Computed values

Ti8C5 in R-3m, at 300 K by r2SCAN -> phonon frequency below which 50% of the heat is carried 132 1/cm, phonon frequency below which 90% of the heat is carried 208 1/cm
Sc2ZnGeO6 in R3, +5.4% shear strain between [11-20] and [1-100] by r2SCAN -> lowest zone-center optical phonon frequency (negative if imaginary) 107.8 1/cm, ⟨ε$_{∞}$⟩ 4.289, directionally averaged long-wavelength refractive index 2.071
Al$_{6}$AuBa$_{2}$Pd in R$\bar{3}$m, #166 by r2SCAN -> electric field gradient (EFG) V$_{zz}$ at barium nuclei -12.4 ×10²¹ V/m², Ba-site field-gradient asymmetry parameter 0.00, abs(C$_{Q}$) for Ba 70.8 MHz, position of the highest-frequency peak in the barium NQR spectrum 35.4 MHz, Pd-site field-gradient asymmetry parameter 0.00
HfZrTi2Se8, sheet, +1% uniaxial strain in its plane, at right angles to a shortest lattice vector by MS2 -> E$_{vac}$ − E$_{VBM}$ 5.54 eV
BaInPd$_{2}$Sb in P4/nmm, #129 by r2SCAN+rVV10 -> plasma energy ħω_p 4.00 eV, v$_{F}$,rms 6.65 ×10⁵ m/s, ρλ 21.4 ×10⁻¹⁶ Ω m², minimum plasma frequency 1.72 eV, highest plasma frequency ω$_{p}$ in any direction 4.75 eV, resistivity × MFP along the best axis 15.3 ×10⁻¹⁶ Ω m²
Al$_{3}$GaN$_{4}$ in P$\bar{4}$3m, #215, point defect V$_{\mathrm{N}}$ by r2SCAN with HSE06 band edges -> (-/0) acceptor level above the valence band 4.48 eV, (-/0) acceptor level below the conduction band 0.15 eV
CrCu$_{2}$ in I4/mmm, #139, at the lattice parameters of CrAu$_{2}$ by r2SCAN -> electronic DOS in a window of about ±0.4 eV centered on the Fermi energy 0.393 states/eV per atom, largest local magnetic moment (spin contribution) 3.843 Bohr magnetons
Fe$_{2}$Pd$_{8}$Ta in C2/m, #12 by r2SCAN with spin–orbit coupling -> m$_{orb}$(Ta) for M ∥ b -0.016 Bohr magnetons
a-Ga$_{2}$Hf$_{2}$O$_{7}$/Si$_{3}$Ge by dielectric-dependent PBE0 (remark: a learned potential made the glass; this method failed its lab check) -> theoretical band-gap energy of the gate insulator 5.597 eV
Ba$_{2}$MgRh$_{4}$Sn$_{3}$ in P$\bar{4}$m2, #115 by r2SCAN -> NN Rh–Sn separation 2.64 Å, NN Mg–Rh separation 2.70 Å, NN Ba–Rh separation 3.47 Å
Cu7Si in Fm-3m, (110) surface by r2SCAN -> E$_{surf}$ 1.71 J/m²
KLiS in P4/nmm, #129 by r2SCAN shifted to the HSE06 gap -> E$_{onset}$ (direct absorption, α = 1/μm) 4.23 eV, theoretical onset energy in excess of the band gap E$_{g}$ 0.06 eV, E$_{onset}$ (direct absorption, α = 10/μm) 4.87 eV, direct-transition absorption coefficient α(589 nm) 0.00 per μm, limiting efficiency of a 0.5-micrometre-thick solar cell based on the direct absorption spectrum 0.0 %
LaO$_{9}$Ta$_{3}$ in Pnma, #62, point defect Ta$_{\mathrm{La}}$ by r2SCAN with HSE06 band edges (remark: further charges may be stable) -> no. of unpaired e⁻ (charge +2) 0.00, no. of unpaired e⁻ (charge +1) 1, no. of unpaired e⁻ (charge -4) 0.00
Co6Ga5Ge in Cmmm, spins ferromagnetic by r2SCAN (remark: doubtful: it includes the strain energy of another functional's geometry) -> enthalpy of formation -0.18 eV per atom
antimony sulfide in R$\bar{3}$m, #166, free holes by r2SCAN with spin–orbit coupling (remark: The undoped crystal's own electrons and holes change the coefficient by 10 μV/K or more up to 10¹⁸ per cm³ at 600 K and up to 10¹⁹ at 900 K, and the second set's often at heavier doping and lower temperature too. Those values hang on the gap, and on giving electrons and holes the same relaxation time. r2SCAN usually makes a gap too narrow. HSE06 gives these bands a gap of 0.70 eV) -> Seebeck coefficient at 600 K and a carrier concentration of 1e+18 cm⁻³ 424 uV/K, Seebeck coefficient at 600 K and a carrier concentration of 1e+19 cm⁻³ 469 uV/K, Seebeck coefficient at 600 K and a carrier concentration of 1e+20 cm⁻³ 284 uV/K, Seebeck coefficient at 600 K and a carrier concentration of 1e+21 cm⁻³ 124 uV/K
GaH$_{8}$LiN$_{4}$ in P2$_{1}$, #4, conduction-band electrons by HSE06 with spin–orbit coupling -> Seebeck coefficient at 600 K and a carrier concentration of 1e+18 cm⁻³ -487 uV/K, Seebeck coefficient at 600 K and a carrier concentration of 1e+19 cm⁻³ -292 uV/K, Seebeck coefficient at 600 K and a carrier concentration of 1e+20 cm⁻³ -120 uV/K